DFT results

With r²SCAN+rVV10, we obtain for In₃Se₈Sn₃ (#166) a ρλ product along the least favorable axis of 43.0 ×10⁻¹⁶ Ω m².
Calculations on a neutral vanadium vacancy in O₆Ti₂V (#136) (36-atom supercell, referenced to the pure elements) with GAM (remark: doubtful: it includes the strain energy of another functional's geometry) yield a defect formation enthalpy ΔH_f of 6.5 eV.
With r2SCAN, we obtain for Ir₂ScSi (#63) (remark: metallic, and in good metals electrons carry most of the heat) a K/G of 2.71, a longitudinal speed of sound of 5.10 km s⁻¹, a shear-wave speed c_s of 2.54 km s⁻¹, an average acoustic velocity of 2.85 km s⁻¹, a Debye characteristic temperature of 342 K and a theoretical minimum κ_L of 0.92 W/m-K.
With HSE06 + SOC, we obtain for hole-type charge carriers in AlNb₃O₂₄P₆ (#146) (remark: The holes are so heavy that they may hop rather than move in bands, which the calculation assumes) a S at carrier concentration 1e+18 cm⁻³ and T = 600 K of 795 μV/K, a S at carrier concentration 1e+19 cm⁻³ and T = 600 K of 596 μV/K, a S at carrier concentration 1e+20 cm⁻³ and T = 600 K of 398 μV/K and a S at carrier concentration 1e+21 cm⁻³ and T = 600 K of 201 μV/K.
With r²SCAN+rVV10, we obtain for a Rb₂PtCl₆ (111) [Fm3̄m]/Ge (111) [Fd3̄m] stack an interfacial work of separation of 0.617 J/m^2, a shortest nearest-neighbor distance across the interface of 2.25 angstrom and an interface dipole barrier of 0.213 eV.
With HSE06, we obtain for Y4CNO2 (I4/mmm) a calculated VBM–CBM gap of 0.0 eV.
Calculations on Ru₄Ti₅W (#123) (pressure: 8 GPa) with PBEsol yield a near-Fermi-level density of states (DOS, window half-width ≈ 0.2 eV) of 0.465 states/eV per atom.
With PET-OMat-S (machine-learned potential), we obtain for GaBPAs (Pmm2) a cell volume per atom of 17 Å³ per atom.
With HSE06 + SOC, we obtain for hole-type charge carriers in stannite Cu₂SiTe₄Zn (#121) a S at carrier concentration 1e+18 cm⁻³ and T = 300 K of 417 μV/K, a S at carrier concentration 1e+19 cm⁻³ and T = 300 K of 233 μV/K, a S at carrier concentration 1e+20 cm⁻³ and T = 300 K of 85 μV/K and a S at carrier concentration 1e+21 cm⁻³ and T = 300 K of 30 μV/K.
With HSE06, we obtain for F₃O₃V₂ (#1) a calculated minimum direct band gap of 2.83 eV.
Calculations on CoCrFe₂P₂ (#26) with r2SCAN yield a C44 of 108 GPa, a C55 of 107 GPa and a C66 of 87.4 GPa.
With r²SCAN+rVV10, we obtain for Br₆Cs₅Sr (#12) an E_f of -1.9 eV per atom.
Calculations on Co₃CuO (#221) with r2SCAN yield a total magnetic moment per atom of 0.9 μB per atom.
With HSE06, we obtain for O₄SbSc (#109) a calculated VBM–CBM gap of 3.0 eV.
With PBEsol+DMFT, we obtain for AuIr₃Ni (#13) (SL with (m, n) = (2, 2)) a largest lasting magnetic moment of any d shell in the paramagnetic regime of 0.276 μB, an instantaneous d-shell moment (maximum over sites) of 1.039 μB and a m*/m_band of 1.288.
With r2SCAN, we obtain for Al₂CoSc (#63) a C44 of 71.9 GPa, a C55 of 111 GPa and a C66 of 49.6 GPa.